{"compound": "tetragonal CsAcNb₂O₇", "space_group": "P4/mmm", "system": "temperature: 300", "method": "DFT (PBEsol)", "lattice thermal conductivity along the most conductive direction at 300 K from the Boltzmann transport equation with PBEsol [W/(m K)]": 2.90, "PBEsol-BTE mean phonon thermal conductivity at 300 K neglecting phonon-isotope scattering [W/(m K)]": 2.18, "proportion of heat-carrying phonon scattering caused by 4-phonon interactions at 300 K (Peierls-Boltzmann equation, DFT-PBEsol) [%]": 20.5, "mean free path at which the normalised cumulative κ_ph reaches 0.5 at 300 K in PBEsol BTE calculations [nm]": 2.0, "κ_lat (a axis, 300 K, PBEsol BTE) [W/(m K)]": 2.90, "κ_ph,b (300 K, PBEsol BTE) [W/(m K)]": 2.90}